{"formula": "Br2 Cl4 K2 Mn1", "sg": "I4/mmm, no. 139", "xc": "r²SCAN", "remark": "another spin order may be lower", "net magnetic moment [μB per formula unit]": 3.00}